Formula & Symmetry & Case & Method & Remark & Result \\
\hline
2H-MoS2 & P63/mmc & O on S's site next to O on S's site & HSE06 & - & spin magnetic moment in the 0 charge state 0 μB \\
zircon-type hafnium silicate & - & defect pair of titanium replacing hafnium and a vacancy on the hafnium sublattice & HSE06 & Ti_Hf–v_Hf(-5) may not be converged & spin magnetic moment in the -5 charge state 1 μB \\
IGZO & P2/m, no. 10 & defect pair of lithium replacing zinc and nitrogen replacing oxygen, ordered alloy & HSE06 & Li_Zn–N_O(+4) has rearranged away from the named sites; Li_Zn–N_O(+4) may not be converged & spin magnetic moment in the +4 charge state 0 μB \\
monoclinic zirconia & P2$_1$/c, no. 14 & defect pair of aluminum replacing zirconium and fluorine at an interstitial site & HSE06 & Al_Zr–F_i can rearrange into a lower defect & spin magnetic moment in the -2 charge state 0 μB \\